HSE06 gives the (110) surface of antifluorite Rb2Se (space group Fm-3m) (ending in Rb2Se over Rb2Se, from the bulk band edges) a surface ionization energy of 4.1 eV. r2SCAN+U gives CoF2 (space group Pnma) a nearest neighbours (Co–F) of 2.02 Å.